crystal, space group, method, remark, result
rhombohedral vanadium sesquioxide, -, DFT (PBEsol), doubtful, volume of the conventional unit cell (hexagonal axes) 281.9 Å³; number of atoms in the cell 30
orthorhombic Bi₂TeO₆, Ccce, DFT (PBEsol), -, volume of the unit cell 513.6 Å³; number of formula units Z 4
tetragonal BeTl₂GeTe₄, I4̄2m, hybrid DFT (HSE06), -, volume of the conventional unit cell 486.1 Å³; number of atoms in the cell 16
β-magnesium arsenide, -, DFT (r2SCAN), -, unit-cell volume 105.5 Å³; number of atoms in the cell 5
tetragonal LaSbTe, P4/nmm, r²SCAN+rVV10, -, cell volume V (Z = 2) 186.4 Å³
orthorhombic Na₂CdZnSb₂, Pmc2₁, DFT (PBE), -, cell volume 311.4 Å³; number of formula units Z 2; volume per atom 25.95 Å³
cubic LiMgCdIn, F4̄3m, DFT (PBEsol), -, volume of the unit cell 320.8 Å³; number of atoms in the cell 16
trigonal SrScAg₂Ga₂, P3̄m1, hybrid DFT (HSE06), -, unit cell volume 134.9 Å³; number of atoms in the cell 6; volume per atom 22.49 Å³
orthorhombic K₃GaP₂, Ibam, DFT (r2SCAN), -, volume of the unit cell 699.8 Å³; number of atoms in the cell 24
monoclinic aluminum bromide, C2/m, r²SCAN+rVV10, -, volume of the conventional unit cell (Z = 4) 429.9 Å³
Ir3Ga2Al, P4/mmm, TM, doubtful: the cell isn't fully relaxed, volume of the conventional unit cell (Z = 1) 81.87 Å³
trigonal KLa₂FeO₄, P3̄m1, DFT (r2SCAN), -, cell volume 147.6 Å³; number of atoms in the cell 8
hexagonal TaC₂, P6/mmm, DFT-LDA, -, cell volume 25.90 Å³; number of atoms in the cell 3
cubic Ge₃Sb₄, Fd3̄m, optB88-vdW, -, cell volume V (Z = 8) 1717 Å³; volume per atom 30.66 Å³
tetragonal ScLa₂Ga₃, P4/mmm, hybrid DFT (HSE06), -, cell volume V (6 atoms) 143.9 Å³; volume per atom 23.98 Å³
orthorhombic In₂WN₄, Pnma, DFT (r2SCAN), -, unit cell volume 387.5 Å³; number of formula units Z 4; volume per atom 13.84 Å³
trigonal Zn₂NiTi₃O₉, P3̄, DFT (r2SCAN), -, unit cell volume 306.0 Å³; number of formula units Z 2
rhombohedral Ge₂SSe, R3̄m, DFT-LDA, -, unit-cell volume (hexagonal axes) 237.0 Å³; number of formula units Z 3; volume per atom 19.75 Å³
Cs2HfCl6, Fm-3m, r²SCAN+rVV10, -, unit cell volume (Z = 4) 1090 Å³
monoclinic BaNCSI, P2₁/m, MACE-MPA-0+D3(BJ) (machine-learned potential), -, cell volume V (10 atoms) 271.2 Å³; volume per atom 27.12 Å³
trigonal divanadium carbide, P3̄m1, DFT (PBEsol), -, unit cell volume 31.96 Å³; number of atoms in the cell 3
hexagonal Re₉CN₂, P6̄2m, DFT (r2SCAN), -, cell volume V (Z = 1) 147.1 Å³
hexagonal LuSeH, P6̄m2, DFT (r2SCAN), -, volume of the conventional unit cell (Z = 1) 46.61 Å³; volume per atom 15.54 Å³
alpha-cadmium sulfate, Pmn2₁, r²SCAN+rVV10, -, unit cell volume (Z = 2) 143.8 Å³; volume per atom 11.98 Å³